Calculated properties

Formula, Symmetry, Method, Result
trigonal CeGdNi2As2, "P-3m1, No. 164", r2SCAN meta-GGA, E_hull 26 meV/atom; energy of cohesion 4.98 eV per atom; Fermi-level density of states 0.49 per eV per atom; γ_band 6.96 mJ/(mol K²); volumetric mass density 8.23 g/cm³
cubic ZrTiCo2, "Fm-3m, No. 225", r2SCAN meta-GGA, E_hull 40 meV/atom; energy of cohesion 5.28 eV per atom; Fermi-level density of states 0.54 per eV per atom; γ_band 5.08 mJ/(mol K²); volumetric mass density 7.11 g/cm³
ScHf4NbSi4, P4/m, r2SCAN meta-GGA, E_hull 30 meV/atom; energy of cohesion 6.28 eV per atom; Fermi-level density of states 0.62 per eV per atom; γ_band 14.7 mJ/(mol K²); volumetric mass density 9.04 g/cm³; energy of formation including the spin-orbit interaction -0.822 eV per atom
tetragonal Mn4Pd15Bi, "P4/mmm, No. 123", r2SCAN meta-GGA, E_hull 6 meV/atom; energy of cohesion 4.17 eV per atom; Fermi-level density of states 0.63 per eV per atom; γ_band 29.6 mJ/(mol K²); volumetric mass density 10.98 g/cm³; energy of formation including the spin-orbit interaction -0.323 eV per atom
Hf3ZrPt4, Pm, r2SCAN meta-GGA, E_hull 19 meV/atom; energy of cohesion 7.14 eV per atom; Fermi-level density of states 0.60 per eV per atom; γ_band 11.36 mJ/(mol K²); volumetric mass density 15.57 g/cm³; energy of formation including the spin-orbit interaction -1.199 eV per atom
orthorhombic Sr2Ni2Rh, "Immm, No. 71", r2SCAN meta-GGA, E_hull 61 meV/atom; energy of cohesion 3.76 eV per atom; Fermi-level density of states 0.48 per eV per atom; γ_band 5.70 mJ/(mol K²); volumetric mass density 6.35 g/cm³
triclinic Ni4Pt5, "P1, No. 1", r2SCAN meta-GGA, E_hull 55 meV/atom; energy of cohesion 5.30 eV per atom; Fermi-level density of states 0.76 per eV per atom; γ_band 16.20 mJ/(mol K²); volumetric mass density 16.46 g/cm³; energy of formation including the spin-orbit interaction -0.066 eV per atom
tetragonal Co2AlSi, "P4/mmm, No. 123", r2SCAN meta-GGA, E_hull 0.0 meV/atom; energy of cohesion 4.94 eV per atom; Fermi-level density of states 0.24 per eV per atom; γ_band 2.28 mJ/(mol K²); volumetric mass density 6.59 g/cm³
BaFeOsP2, I-4m2, r2SCAN meta-GGA, E_hull 22 meV/atom; energy of cohesion 5.11 eV per atom; Fermi-level density of states 0.36 per eV per atom; γ_band 4.25 mJ/(mol K²); volumetric mass density 7.65 g/cm³; energy of formation including the spin-orbit interaction -0.779 eV per atom
hexagonal SrPd2Ge, "P6_3/mmc, No. 194", r2SCAN meta-GGA, E_hull 42 meV/atom; energy of cohesion 4.16 eV per atom; Fermi-level density of states 0.49 per eV per atom; γ_band 4.64 mJ/(mol K²); volumetric mass density 7.11 g/cm³
orthorhombic Ba4BiBr3, "Cmmm, No. 65", r²SCAN+rVV10, E_hull 47 meV/atom; energy of cohesion 3.78 eV per atom; Fermi-level density of states 0.49 per eV per atom; γ_band 9.28 mJ/(mol K²); volumetric mass density 5.39 g/cm³; energy of formation including the spin-orbit interaction -1.783 eV per atom
cubic Zr6IrSn, "Pm-3, No. 200", r2SCAN meta-GGA, E_hull 74 meV/atom; energy of cohesion 5.99 eV per atom; Fermi-level density of states 1.23 per eV per atom; γ_band 23.28 mJ/(mol K²); volumetric mass density 8.51 g/cm³; energy of formation including the spin-orbit interaction -0.428 eV per atom
tetragonal Pd2Cu3Ag, "P4/mmm, No. 123", r2SCAN meta-GGA, E_hull 34 meV/atom; energy of cohesion 3.86 eV per atom; Fermi-level density of states 0.22 per eV per atom; γ_band 3.06 mJ/(mol K²); volumetric mass density 10.42 g/cm³
tetragonal CaFeCoAs2, "I-4m2, No. 119", r2SCAN meta-GGA, E_hull 98 meV/atom; energy of cohesion 4.00 eV per atom; Fermi-level density of states 0.49 per eV per atom; γ_band 5.70 mJ/(mol K²); volumetric mass density 5.74 g/cm³
monoclinic Sc3Ag2In4, "C2/m, No. 12", r2SCAN meta-GGA, E_hull 30 meV/atom; energy of cohesion 3.45 eV per atom; Fermi-level density of states 0.50 per eV per atom; γ_band 10.71 mJ/(mol K²); volumetric mass density 6.97 g/cm³
tetragonal Pd2Zn2In, "P4/mbm, No. 127", r2SCAN meta-GGA, E_hull 90 meV/atom; energy of cohesion 3.14 eV per atom; Fermi-level density of states 0.32 per eV per atom; γ_band 3.70 mJ/(mol K²); volumetric mass density 9.74 g/cm³